Calculated properties

Formula	Symmetry	Theory	Isochoric specific heat at 298 K [J/(g K)]
LaO$_{6}$SbSn	P312	DFT (r2SCAN)	0.359
KCu(CO3)F	Pmc21	DFT (r2SCAN)	0.683
AuCoO$_{2}$	P6$_{3}$/mmc	r²SCAN+U	0.253
F$_{6}$MgNi	R$\bar{3}$	r²SCAN+U	0.786